First-principles data

formula & space group & functional & phonon contribution to the entropy (T = 50 K) [J/(mol K)] & phonon contribution to the entropy (T = 100 K) [J/(mol K)] & phonon contribution to the entropy (T = 200 K) [J/(mol K)] & phonon contribution to the entropy (T = 298 K) [J/(mol K)] & phonon contribution to the entropy (T = 600 K) [J/(mol K)] & phonon contribution to the entropy (T = 1000 K) [J/(mol K)] \\
\hline
defect chalcopyrite CdAl2S4 & No. 82 & r2SCAN meta-GGA & 21.0 & 59.5 & 131.6 & 187.6 & 299.6 & 386.4 \\
hexagonal Ca2V3O8 & No. 173 & r²SCAN+U & 12 & 51 & 147 & 235 & 429 & 588 \\